First-principles data

Calculations on melt-quenched amorphous As11Se89 with r2SCAN with HSE06's shift (remark: a learned potential made the glass) yield a refractive index at 1550 nm of 2.704.